a-ZrTiN (atomic ratio Zr:Ti:N = 72:18:10) / r²SCAN (remark: a learned potential made the glass; some cells are partly ordered) / total DOS at the Fermi level 1 per eV per atom / band-structure Sommerfeld coefficient γ_band 2.9 ×10⁻⁴ k_B/K per atom
Mg2Ni5B2As (space group P4/mbm) / r²SCAN / energy above the convex hull 110 meV atom⁻¹ / E_coh per atom 4.51 eV/atom / D(EF) 0.46 per eV per atom / unenhanced Sommerfeld coefficient γ 10.8 mJ/(mol K²) / ρ_calc 6.61 g/cc